With r²SCAN, with polar phonons by Feynman's polaron, we obtain for the mercury zinc fluoride HgZnF3 (space group P-31m) an effective mass of the large electron polaron of 0.810 m0. With r²SCAN+rVV10, with polar phonons by Feynman's polaron, we obtain for KBaP (space group P63/mmc) an effective mass of the large electron polaron of 0.453 m0 and a m_pol* (large hole polaron) of 0.356 m0.